According to PBE+D3(BJ), a sheet of Bi₃N₄ (2L, θ = 180°, N atop Bi) has a mean density of states in a window of roughly ±0.2 eV centred on E_F of 0.568 states/eV per atom and an interlayer binding energy of the bilayer of 0.882 J m⁻².
According to PET-OMAD-S (machine-learned potential), half-Heusler BiCuMg (F4̄3m) has an atomic volume of 21.2 Å3/atom.
According to PET-MAD-S 1.6 (machine-learned potential), Hf3WAl2C2 (P3m1) has an atomic volume of 15.4 Å3/atom.
According to r²SCAN, of the electrons alone, at long wavelengths, orthorhombic Th₂SiN₄ (Fddd) has a real part of the refractive index of 2.634 and a birefringence of 0.020.
At the DFT-PBE level, RuO2 (P42/mnm) (+1.5% uniaxial strain along [110]) shows a mean density of states in a window of roughly ±0.2 eV centred on E_F of 0.584 states/eV per atom, an E_strained − E_unstrained of 3.082 meV atom⁻¹ and an applied uniaxial stress (σ > 0 for tension) of 5.925 GPa.
According to DFT-r2SCAN, La3YN (Pm-3m) has a mean density of states in a window of roughly ±0.2 eV centred on E_F of 0.971 states/eV per atom, a G_Hill of 28.52 GPa, a VRH Young's modulus of 72.50 GPa, an elastic stiffness c11 of 81.38 GPa, an elastic stiffness c12 of 38.48 GPa and an elastic stiffness c44 of 34.51 GPa.
According to r²SCAN+rVV10, orthorhombic MoO₃·H₂O (Cmc2₁) has a calculated density of 3.50 g/cm^3, a decomposition energy ΔE_d (compound minus competing phases) of 34 meV atom⁻¹ and an energy of cohesion of 4.78 eV/atom. Experiment gives H2MoO4 (phase not stated) a density of 3.112 g/cm³.
At the PET-OMAD-S (machine-learned potential) level, cubic Rb₃CsH₄ (Pm3̄m) shows an incompressibility of 8 GPa.
According to the RPA on formation and cohesion (on PBEsol's orbitals), WC-type NbN (P6̄m2) has a random-phase-approximation (RPA) formation energy of -1.21 eV/atom. In experiments on NbN (hexagonal), the formation enthalpy is -56.8 kcal/mol.
According to DFT-PBEsol, KLiSe (P4/nmm) (+1.5% biaxial strain in the (110) plane, other dimensions held) has an E_strained − E_unstrained of 1.511 meV atom⁻¹ and a mean biaxial stress (tension positive) of 0.895 GPa.
At the r²SCAN, of the electrons alone, at long wavelengths level, rhombohedral perovskite CsGeCl₃ shows a birefringence of 0.048 and a real part of the refractive index of 1.978.
According to the Bethe-Salpeter equation (on r²SCAN's bands), orthorhombic GaLiO₂ (Pna2₁) has an E_b^BSE (lowest singlet exciton) of 0.518 eV, an energy separation from S_1 to the first bright excitonic state of 0.000 meV, an offset above S_1 of the lowest singlet exciton that is not optically dark of 0.000 meV, a first bright exciton's total oscillator strength of 1.35 per nm³, an oscillator strength of the first bright exciton along its strongest polarization direction of 4.1 per nm³ and a singlet–triplet exchange splitting of the lowest exciton of 118.8 meV.